Simulation summary

Task: estimate the r²SCAN result for thortveitite-type Sc2Ge2O7 (pressure: 6 GPa).
Answer: median ħω of optical transitions 9.557 eV